Calculated properties

Compound	Space group	System	Functional	Remark	Result
Tl3CdBr6	P21/c	-	r²SCAN+rVV10	-	Fermi-level DOS including spin-orbit effects 0.36 per eV per atom
Ga₃ZrI₇	Cm	-	r²SCAN+rVV10	-	ΔEf -0.6 eV per atom
TiAgZn4	P4/mmm	-	r2SCAN	-	L* 79; redness (a*) 0.00; b* coordinate in CIELAB colour space -3; chroma in the CIE L*a*b* colour space 3
MgLa₂MnO₆	R3̄	-	SevenNet-l3i5 (machine-learned potential)	-	volume 12 Å³/atom
SrZnO₂	Pnma	at 12 GPa	PET-MAD-S 1.6+D3(BJ) (machine-learned potential)	without LO-TO splitting	highest optical phonon frequency at Γ 639 cm⁻¹
LaAg	Pnma	-	r2SCAN	-	absorption cross section per particle volume (C_abs/V) for a small sphere immersed in water, 400 to 700 nm 27 μm²/μm³; absorption cross section per particle volume (C_abs/V) for a small sphere immersed in water, 700 to 1350 nm 5.1 μm²/μm³
ZrIn₃	I4/mmm	-	r2SCAN	-	interband contribution to ε2 at 3 eV 27; interband contribution to ε2 at 5 eV 9.3
Mg6SnO8	Fm-3m	(100) surface, ending in O over Mg4O2, from the bulk band edges	HSE06	-	E_vac − E_CBM 0.9 eV
CsSb(PO₄)₂	P3̄	T = 300 K	r2SCAN	-	percentage ratio of third-order to harmonic forces under classical thermal sampling 13; Γ_4ph as a percentage of Γ_total for heat-carrying phonons 17; tunnelling contribution as a percentage of thermal conductivity 7
TiFeRhGe	F4̄3m	-	r2SCAN	-	Ti 3d PDOS at EF (states/eV/Ti atom) 0.29; Fe 3d PDOS at EF (states/eV/Fe atom) 0.43; Rh 4d PDOS at EF (states/eV/Rh atom) 0.24; Ge 4s PDOS at EF (states/eV/Ge atom) 0.014; Ge 4p PDOS at EF (states/eV/Ge atom) 0.14
Hf₁₂.₅Al₂₅O₆₂.₅ glass	-	substitutional iridium on the aluminum site	HSE06	this method missed its lab check; a learned potential made the glass	site-to-site standard deviation of the vertical transition level (+2 → +1) relative to the valence band maximum 0.30 eV; site-to-site standard deviation of the vertical transition level (+1 → +2) relative to the valence band maximum 0.36 eV; site-to-site standard deviation of the vertical transition level (+1 → 0) relative to the valence band maximum 0.25 eV; site-to-site standard deviation of the vertical transition level (0 → +1) relative to the valence band maximum 0.20 eV; site-to-site standard deviation of the vertical transition level (0 → -1) relative to the valence band maximum 0.78 eV; site-to-site standard deviation of the vertical transition level (-1 → 0) relative to the valence band maximum 0.17 eV
SnMoSe4	Cm	at 2 GPa	r²SCAN+rVV10	-	calculated Eg 0.0 eV
TiCu₉	C2/m	-	r2SCAN	-	volume 12 Å³/atom
Ba₃LaSn₂O₉	P3̄m1	neutral oxygen vacancy (6-fold site), periodic cell with 30 atoms	r2SCAN	-	N(E) within ~0.4 eV of EF 0.000 states/eV per atom
Dy₃InC	Pm3̄m	-	r2SCAN	-	ΔEf -0.7 eV per atom
RbFe(HPO₃)₂	P6₃mc	-	r²SCAN+U	-	principal EFG component Vzz at the Rb site -0.80 ×10²¹ V/m²; EFG asymmetry (Rb) 0.00; Rb quadrupolar coupling constant CQ (absolute value) 2.59 MHz; Rb NQR frequency ν_NQR (highest line) 1.30 MHz; principal EFG component Vzz at the Fe site 1.79 ×10²¹ V/m²; EFG asymmetry (Fe) 0.01
Y2AgAl8	P4/mmm	-	r2SCAN	-	average QTAIM atomic volume of Y 15.7 Å^3; average QTAIM atomic volume of Ag 31.1 Å^3; average QTAIM atomic volume of Al 18.3 Å^3
MgZn₄SeTe₄	R3m	-	r²SCANh	-	volume 28 Å³/atom
Pt₄BiP	C2/m	-	r2SCAN	-	interband contribution to ε2 at 3 eV 15; interband contribution to ε2 at 5 eV 10
Cs₂Na₂PoTe	Imma	-	SCAN+rVV10	-	electron effective mass m* 0.22 m0
Na₅AgSi₂S₇	C2/c	-	r2SCAN	-	hull distance 0.0 meV per atom; cohesion energy 3.67 eV per atom; density ρ 2.57 g cm⁻³
CsKNa₂Te₂	P4mm	substitutional arsenic on the tellurium site (site 2 of 2), site fraction 1/8	r2SCAN	-	substitutional energy 2.8 eV
BaPt₄Ge₁₂	Im3̄	neutral platinum vacancy, Pt-rich	r2SCAN	ends as Ge on Pt's site beside a vacancy of Ge	defect formation energy without geometry optimisation 3.51 eV; net magnetic moment change Δμ 0.0 Bohr magnetons
amorphous HfSiO4	-	Nb on Si's site, mean over sites	HSE06	this method failed its lab check; a learned potential made the glass	U_eff = E(q+1) + E(q−1) − 2E(q) at q = 0 0.87 eV
AsTeO5	C2/c	-	r2SCAN	-	shortest As–O bond length 1.69 Å; shortest Te–O bond length 1.96 Å
PaO₂Br	Cmcm	-	r²SCAN, of the electrons alone, at long wavelengths	-	Δn 0.237; refractive index 2.081
TiNbVMo	F-43m	-	r2SCAN	metallic, and in good metals electrons carry most of the heat	ratio of bulk to shear moduli (K/G) 2.84; longitudinal sound velocity 5.74 km s⁻¹; shear sound velocity 2.81 km s⁻¹; average acoustic velocity 3.16 km s⁻¹; TD 371 K; glass limit of κ_lat 0.99 W/mK
Li₂Pt₃Sb₂	R3m	-	r2SCAN	-	average QTAIM atomic volume of Li 3.3 Å^3; average QTAIM atomic volume of Pt 23.7 Å^3; average QTAIM atomic volume of Sb 21.8 Å^3
KSr₂NpBr₈	P2/m	-	r²SCAN+rVV10	-	magnetic polarization J 0.10 T
CsAgCl₂	Cmcm	chlorine self-interstitial	r²SCAN+rVV10 with HSE06 band edges	further charges may be stable	zero-phonon transition energy for electron capture by the q = 0 defect 2.07 eV; Franck-Condon shift dFC for capture of an electron by a center of charge 0 0.84 eV; mean phonon energy of the q → q − 1 electron-capture transition with q = 0 25 meV; lower-bound estimate of the Huang–Rhys parameter S for electron trapping in charge state 0 33.7; classical activation energy for non-radiative electron capture by a centre of charge 0 0.44 eV; Eem (radiative e⁻ capture, initial charge 0) 1.22 eV
ZrTi₂Nb	Fm3̄m	-	r2SCAN	-	modulus of rigidity 8 GPa; elastic modulus 24 GPa
YSc₃In₄	Pmma	Y 3d XPS peak, reference: yttrium, in space group 194	r2SCAN	-	binding energy with respect to EF 155.79 eV; XPS chemical shift -0.01 eV; core-level shift excluding final-state screening 0.03 eV; core-hole screening contribution to the binding energy shift -0.04 eV